r²SCAN+rVV10 run on Y2Ru2I (P6_3/mmc, No. 194) finished: cell volume V = 259.9 Å³, number of formula units Z = 2